Simulation summary

formula  space group  system  method  remark  result
YScSn  P4/nmm  neutral antisite tin on the scandium sublattice, 24-atom supercell, elemental reference states  PET-OMat-S (machine-learned potential)  -  formation energy -0.08 eV
InAs (110) (F-43m) contacted by ZrRh3 (110) (Pm-3m), fit 2  -  -  r2SCAN+rVV10 with HSE06 band edges  this method failed a lab check: a barrier's change between two metals on one substrate  electron barrier -0.300 eV; hole barrier 0.591 eV
magnesium orthogermanate  Fd-3m  (001) biaxial strain, ε = +2%  PBEsol  -  energy relative to the unstrained cell 7.035 meV/atom; mean in-plane stress, positive in tension 5.421 GPa
Ag2ZnSnS4 (001) (I-42m) grown on Sr3BiN (100) (Pm-3m)  -  -  r2SCAN+rVV10  -  work of separation 1.00 J/m²; shortest distance across 2.06 Å
Pt5Ni4Au  P4/mmm  -  PET-OMat-S (machine-learned potential)  -  formation energy -0.07 eV/atom
CsKVCl6  Cm  -  r2SCAN+U+rVV10  -  volume 26.7 Å³/atom
BaSnO2  Pmmn  -  SevenNet-0 (machine-learned potential)  -  formation energy -2.00 eV/atom
LiBS2O8  Pc  -  r²SCAN  -  elastic constant (C46) 0.3 GPa
scheelite-type BaMoO4  I41/a  +2.4% uniaxial strain along [100]  r²SCAN  -  lowest optical phonon at the zone centre (negative if imaginary) 78.23 cm⁻¹; mean electronic relative permittivity 3.368; long-wavelength refractive index (mean over directions) 1.835
Mg6RhPt2  P-3m1  -  r²SCAN  metallic, and in good metals electrons carry most of the heat  bulk over shear modulus 2.97; longitudinal sound speed 4.22 km/s; transverse sound speed 2.03 km/s; mean sound speed 2.28 km/s; Debye temperature 266 K; minimum lattice thermal conductivity 0.70 W/(m K)
C10H5ClO3  P-1  -  r2SCAN+rVV10 shifted to the HSE06 gap  -  refractive index at 589 nm (at 26° from b) 1.52; refractive index at 589 nm (at 41° from a) 2.01; refractive index at 589 nm (at 30° from c) 2.09
amorphous 58.7Al2O3-41.3SiO2 (mol%)  -  -  r2SCAN+rVV10  a learned potential made the glass; this method failed its lab check; its conductivities tend to be low  Allen-Feldman thermal conductivity (100 K) 0.488 W/(m K); Allen-Feldman thermal conductivity (150 K) 0.752 W/(m K); Allen-Feldman thermal conductivity (200 K) 0.954 W/(m K); Allen-Feldman thermal conductivity (250 K) 1.10 W/(m K); Allen-Feldman thermal conductivity (400 K) 1.36 W/(m K); Allen-Feldman thermal conductivity (500 K) 1.44 W/(m K)
TlCl (110) (Pm-3m) grown on Sr2B2O5 (001) (P21/c)  -  -  r2SCAN+rVV10  -  work of separation 0.83 J/m²; shortest distance across 2.65 Å; interface dipole 1.10 eV
TlPrS2  R-3m  -  PBEsol  -  volume 26.5 Å³/atom
Sr2CaOsO6  P21/c  -  r²SCAN  -  energy above hull 0.0 meV/atom; cohesive energy 5.59 eV/atom; density 6.06 g/cm³; formation energy with spin-orbit coupling -2.513 eV/atom
HfZrSe3Te  C2/m  sheet, 2 layers  rVV10  doubtful: differences from other cells or methods may come from unequal k-meshes, smearings or other settings  cleavage energy 0.43 J/m2
Ag5AuTe6  P-1  -  r2SCAN+rVV10  -  states at the Fermi level per eV per atom of its element (Ag 4d) 0.11; states at the Fermi level per eV per atom of its element (Au 5d) 0.089; states at the Fermi level per eV per atom of its element (Te 5s) 0.012; states at the Fermi level per eV per atom of its element (Te 5p) 0.50
GeSiC  Ima2  -  PBEsol  -  volume 13.5 Å³/atom
HfSiO4  I41/amd  La on Hf's site next to Ti on Hf's site  HSE06  -  binding energy (positive if they attract) (Fermi level at the valence band's top) 0.46 eV; binding energy (positive if they attract) (Fermi level at mid-gap) 0.08 eV; binding energy (positive if they attract) (Fermi level at the conduction band's bottom) -0.47 eV; binding energy (positive if they attract) (between neutral defects) 0.49 eV
tetragonal lead(II) oxide  -  bismuth incorporated on the lead sublattice  r2SCAN+rVV10 with HSE06 band edges  further charges may be stable  transition level above valence band (+1/0) 1.87 eV; transition level below conduction band (+1/0) 0.02 eV
ScIr2Ga7  I4/mmm  -  r²SCAN  -  mean Bader charge (Sc) 1.45 e; mean Bader charge (Ir) -1.43 e; mean Bader charge (Ga) 0.20 e
Ca2TaWO6  P21/c  -  r2SCAN+U  -  electrons per atom (filled shells, Ta 5d) 2.4; band centre from the valence band top (filled shells, Ta 5d) -5.78 eV; electrons per atom (filled shells, W 5d) 4.0; band centre from the valence band top (filled shells, W 5d) -3.04 eV; electrons per atom (filled shells, O 2p) 5.1; band centre from the valence band top (filled shells, O 2p) -4.43 eV
ZrTa5C4  P3m1  -  PBEsol  -  volume 13.3 Å³/atom
Y2MgSe4  Fd-3m  p-type conduction  HSE06+SOC  -  Seebeck coefficient at 300 K (doping 1e+18 per cm³) 526 μV/K; Seebeck coefficient at 300 K (doping 1e+19 per cm³) 329 μV/K; Seebeck coefficient at 300 K (doping 1e+20 per cm³) 149 μV/K; Seebeck coefficient at 300 K (doping 1e+21 per cm³) 42 μV/K